Simulation summary

Crystal; Space group; Method; Remark; Calculated absorption onset relative to the band gap [eV]; Photon energy hν at the 10 per micron onset of direct absorption [eV]; Direct optical absorption coefficient α at λ = 589 nm [per μm]; Ideal solar cell efficiency for a 0.5 μm thick absorber with direct absorption only [%]
monoclinic KMnS2; C2/c; r2SCAN shifted to the HSE06 gap; -; 0.04; 1.98; 11; 28.9
bytízite (Cu3SbSe3); -; r2SCAN shifted to the HSE06 gap; -; 0.47; 2.11; 9.8; 19.1
orthorhombic NiO4PbZn; Imma; r2SCAN+U shifted to the HSE06 gap; -; 1.02; 3.22; 0.13; 8.7
monoclinic NdRb2Se4Y; P2/m; r2SCAN+rVV10 shifted to the HSE06 gap; 4f levels left out; 0.57; 3.42; 0.00; 2.8